{"compound": "Ba₁₁Sb₁₀", "space_group": "Immm, orthorhombic", "system": "element: Sb, temperature: 1000, vacancies: 2", "method": "PET-MAD, by classical dynamics", "Sb diffusion activation energy Ea (2% of Sb sites vacant, MD with a universal MLIP) [eV]": 2.01}